{"formula": "Zr3NbC4", "sg": "R-3m", "case": "interstitial Zn", "xc": "DFT (r2SCAN)", "binding energy of one added Zn atom [eV]": -4.87, "voltage for one added Zn atom [V]": -2.43, "volume that one added Zn atom takes up [Å³]": 20.0, "change of the cell's net moment with one Zn atom added [μB]": 0.00}